Computed values

DFT-r2SCAN gives Al2In2Au6Sr in No. 12 a L* (CIELAB colour) of 87, an a* (CIELAB colour) of -1, a b* (CIELAB color) of 3 and a C* value in CIELAB color space of 3.